DFT results

Calculations on Ti4Mn6AlGe in P-3m1 with DFT (r2SCAN) yield a states at Fermi level of 0.85 per eV per atom.
Calculations on TiNb₂Mn₄Al in #123 with DFT (r2SCAN) yield a states at Fermi level of 0.73 per eV per atom.